DFT results

- NaIn3Bi [Cm]: r2SCAN+rVV10 volume of the unit cell 268.3 Å³, number of atoms in the cell 10, volume per atom 26.83 Å³